Computed values

Crystal; Symmetry; Theory; Remark; Highest phonon wavenumber at q = 0 (without LO–TO splitting) [cm-1]
LiZnSO4F; C2/c; GGA-PBEsol; without LO-TO splitting; 1132